Ba4Y3AgAl4O15 (P3m1) (temperature: 300, mass of: Ag, mass: 23.0) was studied in Boltzmann equation in r²SCAN, with Ag's mass set to 23, where its average lattice thermal conductivity at room temperature (BTE, r2SCAN) with the atomic mass of one element changed equals 1.24 W/m-K, its lattice thermal conductivity along the most conductive direction at room temperature (BTE, r2SCAN, atomic mass of one element changed) equals 1.55 W/m-K, its κ_lat along the lowest-conductivity axis (T = 300 K, BTE, r²SCAN, mass of one atomic species changed) equals 1.08 W/m-K, its r2SCAN-BTE phonon thermal conductivity anisotropy factor (highest/lowest direction) at room temperature after changing the atomic mass of one element equals 1.44, its κ_lat (avg., isotopically pure, 300 K, r2SCAN-BTE, mass of one element modified) equals 1.24 W/m-K and its average phonon linewidth-to-frequency ratio at room temperature from the r2SCAN Boltzmann transport equation with the mass of one element modified equals 5.39 %. tetragonal Ta₂Ni₉Cu (P4/mmm) was studied in r²SCAN, where its spectral width of the hyperbolic region equals 0.00 eV, its chroma C* equals 1, its color coordinate L* equals 83, its a* (redness/greenness) equals 1, its b* color value (+ yellow, − blue) equals 0.0 and its smallest eigenvalue of the plasma frequency tensor equals 2.08 eV. Hf2NiZnN (P4/nmm) was studied in r²SCAN, where its unscreened intraband plasma energy equals 4.87 eV, its unscreened plasma energy (minimum over polarisation directions) equals 1.40 eV, its lowest plasmon energy equals 15.77 eV, its Q_LSP (−ε′/ε″) at 633 nm equals 0.12, its solar-weighted absorptance of an optically thick sample equals 38 % and its T_lum (film thickness 10 nm) equals 27 %. Li2SrThF8 (I-4) was studied in r²SCAN, where its Pugh's ductility index (B/G) equals 2.64, its speed of longitudinal sound waves equals 4.54 km s⁻¹, its transverse sound velocity equals 2.28 km s⁻¹, its Debye-averaged speed of sound equals 2.55 km s⁻¹, its Debye temp. equals 319 K and its κ_min equals 0.89 W/m-K. Biᵢ in rhombohedral Bi₂Te₃ (in the growth that favours it most) was studied in r²SCAN+rVV10 with HSE06 band edges (remark: further charges may be stable), where its formation energy in the +3 charge state with the Fermi level at the valence band maximum equals -0.19 eV and its formation energy in the +1 charge state with the Fermi level at the valence band maximum equals 1.28 eV. Within r²SCAN with HSE06 band edges, the interface between scandium and InAlP₂(110) (remark: this method failed a lab check: a barrier's change between two contacts on one III–V crystal; this method failed a lab check: a barrier's change between two nitrides or other such compounds on Si or Ge) is found to have an n-type SBH of 0.82 eV and a p-type SBH of 1.41 eV. tetragonal TaW₈ (I4/mmm) was studied in r²SCAN, where its theoretical electronic band gap equals 0.00 eV. NaNdFeWO6 (P21) was studied in r²SCAN+U, where its average partial charge on sodium by Bader partitioning equals 0.89 e, its average partial charge on neodymium by Bader partitioning equals 2.23 e, its average partial charge on iron by Bader partitioning equals 1.51 e, its average partial charge on tungsten by Bader partitioning equals 3.15 e and its average partial charge on oxygen by Bader partitioning equals -1.30 e. magnesium tetraboride (001) (Pnma) on a molybdenum diselenide (0001) (P6₃/mmc) substrate, coincidence cell 2 was studied in r²SCAN+rVV10, where its interface separation energy equals 0.545 J/m^2, its shortest interfacial contact distance equals 2.78 Å and its interface dipole barrier equals -0.807 eV. Within r²SCAN, rhombohedral Sc₄RhPdCu₂ (R3̄m) is found to have a plasma frequency of 5.08 eV, a r.m.s. Fermi speed of 5.34 ×10⁵ m/s, a λ × ρ_0 of 10.6 ×10⁻¹⁶ Ω m², a smallest principal plasma frequency of 5.01 eV, a maximum Drude plasma frequency of 5.11 eV and a best-axis ρλ of 10.5 ×10⁻¹⁶ Ω m². Within r²SCAN+U, Mg3MnO4 (Cmmm) is found to have an electric field gradient (EFG) V_zz at manganese nuclei of 0.75 ×10²¹ V/m², a Mn quadrupolar asymmetry parameter η_Q of 0.30, a magnitude of the Mn quadrupole coupling constant of 5.96 MHz and a position of the highest-frequency peak in the manganese NQR spectrum of 1.76 MHz. Within r²SCAN+SOC, holes in orthorhombic SrMg₂WN₄ (Pmn2₁) is found to have a Seebeck coefficient S at room temperature and doping concentration 1e+18 cm⁻³ of 678 μV K⁻¹, a Seebeck coefficient S at room temperature and doping concentration 1e+19 cm⁻³ of 480 μV K⁻¹, a Seebeck coefficient S at room temperature and doping concentration 1e+20 cm⁻³ of 289 μV K⁻¹ and a Seebeck coefficient S at room temperature and doping concentration 1e+21 cm⁻³ of 134 μV K⁻¹. Within PET-OMAD-S (machine-learned potential), ScGaAl (P-6m2) is found to have a lowest q = 0 optical phonon frequency ν_opt (minus sign if imaginary) of 101.5 cm⁻¹. N-type conduction in sapphire (Al₂O₃) was studied in HSE06+SOC, where its Seebeck coefficient S at room temperature and doping concentration 1e+18 cm⁻³ equals -372 μV K⁻¹, its Seebeck coefficient S at room temperature and doping concentration 1e+19 cm⁻³ equals -184 μV K⁻¹ and its Seebeck coefficient S at room temperature and doping concentration 1e+20 cm⁻³ equals -54 μV K⁻¹. Within HSE06, orthorhombic Ga₃As₂Sb (110) (Cmc2₁) (4.0 Å film) is found to have an average distance from each atom to its closest neighbor of 2.440 Å, a film thickness (nucleus to nucleus) of 3.181 Å and a minimum distance between any two atoms of 2.404 Å. As measured, GeS (alpha-SnS type, Pnma) has a bulk modulus of 40.7 GPa. orthorhombic GeS (Fddd) was studied in r²SCAN, where its linear pressure coefficient of E_g equals -161 meV/GPa, its theoretical dE_g/d ln V equals 4.24 eV, its theoretical direct-gap volume deformation potential a_V equals 3.55 eV and its bulk modulus (K) equals 26.3 GPa.